Computed values

Ga1 In1 Li2 Se4 (I-4, tetragonal) by the Wannier-Mott model (on r2SCAN's masses and permittivity) (remark: by the Wannier-Mott model) => computed binding energy of the exciton that the optical gap counts 0.08 eV